Calculated properties

Compound	Space group	Functional	Calculated E_g (direct) [eV]	Calculated E_gap with SO coupling [eV]	Calculated SOC-corrected minimum direct gap [eV]
Ba2BiPaS6	C2/m, no. 12	HSE	2.72	2.22	2.30